Sr2Rh12Sn7 (space group #174) by GGA-PBEsol => total spin moment per formula unit 0.00 μB
Mn2NiAl (space group P4/mmm) by GGA-PBE => total magnetic moment 0.00 μB/formula unit
NaCa3Mn4Sn4 (space group #99) by r²SCAN => total spin moment 0.00 μB/formula unit
K3AgSn3Se8 (space group #125) by r2SCAN+rVV10 => total spin moment per formula unit 0.00 μB
NaAgCdSe2 (space group #156) by r²SCAN => magnetic moment 0.00 μB per formula unit
Y2RuTe2 (space group P-3m1) by r2SCAN+rVV10 (remark: the magnetic order is undecided) => net moment 0.00 μB/formula unit
Al3VO6 (space group #8) by HSE (remark: another spin order may be lower) => net moment per formula unit 2.0 μB
NaAl(BF4)F3 (space group #146) by r²SCAN => magnetic moment 0.00 μB/formula unit
YMgCu4 (space group #216) by r²SCAN => magnetic moment 0.00 μB/formula unit
V2MoO6 (space group P21/c) by r2SCAN+U => total spin moment 4.00 μB/formula unit
NbNCl2 (space group #12) by r2SCAN+rVV10 => total spin moment 0.00 μB per formula unit
Ru3Nb5O16 (space group #35) by r²SCAN (remark: the magnetic order is undecided) => total magnetic moment 1.00 μB per formula unit
SrPd4O5 (space group #87) by GGA-PBEsol => net moment per formula unit 0.00 μB
Cu2CoSnTe4 (space group C2) by GGA-PBE => magnetic moment 0.00 μB/formula unit
FeLi3 (space group #221) by r²SCAN (remark: another spin order may be lower) => magnetic moment per formula unit 3.08 μB
ErZrSbO5 (space group #60) by r2SCAN+rVV10 (remark: 4f moments left out) => total magnetic moment per formula unit 0.00 Bohr magnetons
Zn2Al2InMnS8 (space group #12) by r²SCAN (remark: another spin order may be lower) => net magnetic moment 4.00 μB/formula unit
Co3Ga5 (space group #118) by r²SCAN => total magnetic moment per formula unit 0.00 μB
LiLaGdTe3 (space group #63) by GGA-PBE => total magnetic moment 0.00 μB per formula unit
InAlCl4 (space group I41/a) by r²SCAN => magnetic moment per formula unit 0.00 μB
Mn2Ni2GeSi (space group #26) by r²SCAN => total magnetic moment 6.33 μB/formula unit
CaPb3 (space group #44) by r²SCAN => magnetic moment 0.00 μB per formula unit
PbYBiZrO6 (space group Pc) by r2SCAN+rVV10 => net magnetic moment 0.00 μB per formula unit
Ca3Ce2UAs6 (space group #12) by r2SCAN+rVV10 => total magnetic moment 0.00 μB per formula unit
LaMoS3 (space group #62) by r2SCAN+rVV10 => net magnetic moment 0.00 μB/formula unit
zinc-blende GaP (space group F-43m) by optB86b-vdW => magnetic moment 0.00 μB per formula unit
Li7Bi2S2Br9 (space group I4/mmm) by r2SCAN+D4 => net moment per formula unit 0.00 μB
TlTaCl6 (space group #15) by GGA-PBE => net magnetic moment 0.00 μB/formula unit
NaCuTa2N4 (space group #164) by r²SCAN => net moment per formula unit 0.00 μB
AgCr2BiF8 (space group #97) by DFT-LDA (remark: another spin order may be lower) => magnetic moment 8.00 μB/formula unit
SrPd2AuZn2 (space group #65) by r²SCAN => magnetic moment 0.00 μB/formula unit
NaFeS2 (space group I-42d) by r²SCAN => magnetic moment 0.00 μB/formula unit